Computed values

We ran r²SCAN on AlNi2Mg2 [I4/mmm] and found that its total spin moment is 0.00 μB per formula unit.

When Cu2Mn [P2_1/m] is calculated with GGA-PBEsol, the magnetic moment is 0.00 μB/formula unit.